DFT results

crystal, space group, method, result
orthorhombic MgHf2Pt2, Immm, revTPSS, conventional cell volume 183.4 Å³; number of atoms in the cell 10
monoclinic CaLa2TiO6, P2_1/c, DFT-r2SCAN, unit-cell volume 271.6 Å³; number of atoms in the cell 20; volume per atom 13.58 Å³
Tl2TiF6, P-3m1, PBE0, unit cell volume 154.7 Å³; number of formula units Z 1; volume per atom 17.19 Å³
La2CuIrO6, P21/c, DFT-r2SCAN, volume of the conventional unit cell 251.4 Å³; number of atoms in the cell 20; volume per atom 12.57 Å³
cubic ZnPtSn, F-43m, DFT-PBEsol, cell volume V (12 atoms) 231.7 Å³; volume per atom 19.31 Å³
tetragonal Ba4MgCuGe4O14, P-4, DFT-r2SCAN, unit cell volume 392.5 Å³; number of atoms in the cell 24; volume per atom 16.35 Å³
Hf4Ru5Zn, P4/mmm, DFT-PBEsol, volume of the conventional unit cell (10 atoms) 158.6 Å³
monoclinic TiNb2Os3, P2/m, DFT-r2SCAN, volume of the conventional unit cell 186.8 Å³; number of atoms in the cell 12
monoclinic GaAlPAs, Cm, DFT-r2SCAN, unit cell volume 517.0 Å³; number of formula units Z 6
Ga5AlP6, P3m1, DFT-PBE, unit cell volume (12 atoms) 250.4 Å³
CdAl4Sb4Se, Cm, DFT-PBEsol, volume of the unit cell 581.7 Å³; number of atoms in the cell 20
PbZnSe2, I-42d, DFT-r2SCAN, unit cell volume 436.4 Å³; number of formula units Z 4
tetragonal Co3Pd3Sb2, P4mm, DFT-PBEsol, unit-cell volume (Z = 1) 112.5 Å³
rhombohedral LuInTe2, R-3m, r²SCAN+rVV10, "unit cell volume (hexagonal axes, Z = 3) 389.2 Å³"
monoclinic La3Ru2Cu4, C2/m, PET-MAD-S 1.6 (machine-learned potential), conventional cell volume 373.1 Å³; number of atoms in the cell 18
tetragonal Cd2GaTaN4, I-42m, DFT-r2SCAN, conventional cell volume 225.6 Å³; number of atoms in the cell 16